Computed values

Formula & Symmetry & System & Theory & Remark & Result \\
\hline
zircon lutetium vanadate & - & neutral Vac$_{Lu}$, Lu-rich & r2SCAN & ends as another defect, in which one V atom has left its own site and ends 0.9 Å from the empty one & change of net moment 1 μB \\
WC-type tantalum(III) nitride & - & vacancy-mediated W diffusion on the Ta sublattice & r2SCAN & - & migration barrier (along [0 0 1]) 3.96 eV; top of the highest hop in which the guest moves 2.14 eV; upper bound on the migration barrier (in all three dimensions) 4.30 eV \\
(001)-oriented Cs$_{2}$ReO$_{3}$Cl$_{3}$ surface & Pnma & outermost layer CsOCl$_{2}$, subsurface Cs, from the bulk band edges & r2SCAN+rVV10 & - & surface ionization energy 6.16 eV \\
Sn$_{7}$TeBr$_{12}$ & R-3 & - & r2SCAN+rVV10 & - & computed band gap 1.98 eV \\
LaIn$_{2}$BiSe$_{4}$ & P2/m & As$_{Se}$ (next to 2 Bi, 3 In and 1 La), 1 in 16 & MACE-MPA-0 (machine-learned potential) & - & substitution energy 1.14 eV \\
Zr$_{5}$Zn$_{3}$ & P4/mmm & - & r2SCAN & - & absorption of a small sphere in water (400 to 700 nm) 13 μm²/μm³; absorption of a small sphere in water (700 to 1350 nm) 4.6 μm²/μm³ \\
Fm-3m Pt(110) on Pnma YScO3(001), fit 2 & - & - & r2SCAN+rVV10 & this method failed a lab check: work of separation & work of separation 1.96 J/m² \\
Ni2IrZn4 & I4/mmm & Zn migration by the interstitial mechanism, path: the easiest & r2SCAN on a learned potential's paths & - & migration barrier 0.95 eV \\
(102)-oriented BaMnSbF surface & P4/nmm & outermost layer MnF, subsurface Sb & r2SCAN+rVV10 & - & filled surface states above valence top 0.17 eV; tensile surface stress averaged over directions 0.3 N/m \\
ZnAl$_{4}$As$_{4}$S & R3m & -3.6% biaxial strain in the (0001) plane & HSE06 & - & computed smallest direct gap 2.193 eV; hole mass (harmonic mean over directions) 0.334 m_e; energy relative to the unstrained cell 31.71 meV/atom; mean in-plane stress, positive in tension -6.596 GPa \\
SrHf2Pt2 & I4/mmm & - & r2SCAN & - & elastic constant (C11) 188 GPa; elastic constant (C12) 75.5 GPa; elastic constant (C13) 77.5 GPa; elastic constant (C33) 130 GPa; elastic constant (C44) 37.0 GPa; elastic constant (C66) 55.9 GPa \\
Cs4KMn3Br12 & Im-3m & - & r2SCAN+U+rVV10 & - & site moments (Mn) 4.35 μB \\
K$_{3}$CaPu$_{2}$O$_{6}$ & C2/m & - & r2SCAN+U & - & formation energy -2.78 eV per atom \\
CaCuIn5 & P4/mmm & - & r2SCAN & - & resistivity from phonons at 300 K (in the basal plane) 14.94 μΩ cm; resistivity from phonons at 300 K (along c) 19.18 μΩ cm; electron-phonon coupling constant λ 0.618; electrons' mean free path at 300 K 7.816 nm \\
Y$_{3}$Zn$_{9}$Ga$_{2}$ & Immm & - & r2SCAN & - & interband ε2 (3 eV) 13; interband ε2 (5 eV) 7.8 \\
ZrHf$_{2}$Zn$_{3}$ & P4/mmm & on the lattice of ZrTi2Zn3 & LDA & - & density of states within about 0.2 eV of the Fermi level 0.219 states/eV per atom \\
U$_{2}$Hf & P6/mmm & - & rMS-RPBEl & - & volume 19.6 Å³ per atom \\
ordered W$_{0.25}$Mo$_{0.75}$Fe$_{2}$ & P3m1 & - & r2SCAN & - & field gradient Vzz (W) -1.95 ×10²¹ V/m²; field gradient's asymmetry (W) 0.00 \\
Ba$_{7}$Zr(BO$_{3}$)$_{6}$ & R-3 & F$_{O}$, site 18f at 0.04 0.87 0.17, in the growth that favours it most & r2SCAN with HSE06 band edges & further charges may be stable & formation energy with Fermi level at valence band top (charge +1) -2.41 eV \\
LaAg$_{3}$Al & I4mm & - & r2SCAN & - & resistivity times mean free path along worst axis 14.3 ×10⁻¹⁶ Ω m² \\
Ti$_{5}$Si$_{3}$(10-10) [P6$_{3}$/mcm] on top of Ni$_{3}$P(110) [I-4] & - & - & r2SCAN+rVV10 & - & work of separation 4.17 J/m²; shortest distance across 2.32 Å; contact potential -0.94 eV \\
SnGe3Te4 & Pmn21 & (110) surface, ending in half a plane of Te over Ge, from the bulk band edges & HSE06 & - & surface electron affinity 3.79 eV \\
amorphous Ta75Ti15Ba10 oxide & - & - & r2SCAN+rVV10 & a learned potential made the glass & Cahill-Pohl minimum thermal conductivity at 300 K 0.76 W/(m K); Cahill-Pohl minimum thermal conductivity at high temperature 0.82 W/(m K); longitudinal speed of sound 4.11 km/s; transverse speed of sound 2.22 km/s \\
α-selenious anhydride & - & - & MACE-MPA-0+D3(BJ) (machine-learned potential) & without LO-TO splitting & highest zone-center phonon 855 cm⁻¹ \\
Co$_{8}$Al & I4/mmm & - & r2SCAN & - & rms displacement along one axis at 298 K (Co) 0.066 Å; rms displacement along one axis at 298 K (Al) 0.071 Å \\
SrMn$_{2}$S$_{4}$ & Fdd2 & - & r2SCAN & - & elastic constant (C11) 77.5 GPa; elastic constant (C12) 46.6 GPa; elastic constant (C13) 35.5 GPa; elastic constant (C22) 74.6 GPa; elastic constant (C23) 28.4 GPa; elastic constant (C33) 78.3 GPa \\
Li$_{4}$Ba$_{2}$GeSi & Pmm2 & - & r2SCAN & - & mean Bader charge (Li) 0.84 e; mean Bader charge (Ba) 1.12 e; mean Bader charge (Ge) -2.78 e; mean Bader charge (Si) -2.82 e \\
ZrGe$_{2}$O$_{6}$ & C2/c & - & GW (G₀W₀@r2SCAN) & - & computed band gap 7.08 eV \\
BaSrGa$_{4}$O$_{8}$ & Imm2 & conduction-band electrons & HSE06 + SOC & - & highest power factor over relaxation time (300 K) 2.5 ×10¹⁰ W/(m K² s); highest power factor over relaxation time (600 K) 7.0 ×10¹⁰ W/(m K² s); highest power factor over relaxation time (900 K) 13 ×10¹⁰ W/(m K² s) \\
Sc2MoN4 & Pnma & - & DD-r2SCANH with spin-orbit coupling & - & computed band gap 3.02 eV \\
ZrNiGe half-Heusler & - & - & r2SCAN & - & highest phonon frequency 279 cm-1; highest longitudinal phonon frequency at gamma 279 cm-1; mean phonon frequency 195 cm-1; Debye temperature of the mean phonon frequency 374 K; widest phonon gap 0 cm-1; zero point energy 36.2 meV/atom \\
C$_{14}$H$_{10}$N$_{2}$OS & Pc & - & r2SCAN+rVV10 & - & nearest neighbours (H–O) 1.02 Å; nearest neighbours (C–H) 1.08 Å; nearest neighbours (C–N) 1.30 Å; nearest neighbours (C–O) 1.33 Å; nearest neighbours (C–C) 1.38 Å; nearest neighbours (C–S) 1.73 Å \\